Simulation summary

crystal & space group & theory & DOS(EF) [per eV per atom] \\
\hline
ordered Ti3Ga0.75Al0.25 & P4/mmm & r2SCAN & 0.87 \\